Computed values

r2SCAN+rVV10 predicts that monoclinic Na$_{2}$Y(CO$_{3}$)$_{2}$(OH) (C2/c, no. 15) has a VB1–VB2 splitting of 0.00 eV. HSE06 + SOC gives trigonal AlBaSiH (P3m1, no. 156) a Seebeck tensor component S$_{aa}$ at 600 K without doping of -407 uV/K, a Seebeck tensor component S$_{aa}$ at 900 K without doping of -299 uV/K, an undoped c-axis Seebeck coefficient at 600 K of -236 uV/K and an undoped c-axis Seebeck coefficient at 900 K of -226 uV/K. HSE12s gives tetragonal Ni$_{4}$CoPd$_{4}$ (I4/mmm, no. 139) a mean density of states in a window of roughly ±0.2 eV centred on E$_{F}$ of 0.251 states/eV per atom, a spin polarisation of the electronic states near the Fermi level of -20.49 % and a largest on-site spin moment of 2.572 μB. HSE06 predicts that the point defect O$_\text{P}$ in tetragonal ZnNaP (P4/nmm, no. 129) has a trap level E$_{t}$ − E$_{v}$ (+1/-1) of 1.34 eV and a trap depth E$_{c}$ − E$_{t}$ (+1/-1) of 0.43 eV. HSE06 gives Ba6TeSe5 (C2/m) a computed VBM–CBM gap of 2.65 eV. r2SCAN+rVV10 predicts that C14H18CuN4O14 (P-1) has an E above hull of 332 meV/atom, an energy of cohesion of 4.66 eV atom⁻¹ and a ρ of 1.88 g/cm³. r2SCAN predicts that InAl3AsSb3 (Amm2) has a computed E$_{g}$^dir of 0.718 eV. r2SCAN+rVV10 predicts that the SiO$_{2}$(100) [P4$_{1}$2$_{1}$2]/Bi$_{12}$GeO$_{20}$(110) interface has a d$_{min}$ (film–substrate) of 1.63 Å and a potential step due to the interface dipole of 2.56 eV. r2SCAN gives W$_{50}$B$_{27}$Ta$_{15}$Si$_{8}$ glass (remark: a learned potential made the glass; this method failed its lab check) a total thermal conductivity at 600 K of 8.84 W/mK. HSE06 predicts that tetragonal Al$_{2}$Hg$_{2}$Y (I4/mmm, no. 139) has a frequency of the lowest Γ-point optical mode (negative values denote imaginary frequencies) of 40.87 cm^-1. HSE06 predicts that tetragonal ordered Mg$_{1.5}$Cd$_{0.5}$Cu (P4/mmm, no. 123) (remark: doubtful: it relaxed to a cell whose proportions differ from the given one's by over 8%) has an E$_{form}$ of -0.11 eV atom⁻¹. PBEsol predicts that gamma-PbGe$_{4}$O$_{9}$ (+2.4% uniaxial strain along [100]) (remark: doubtful) has a directional harmonic mean hole mass ⟨1/m$_{h}$*⟩⁻¹ of 2.934 mₑ.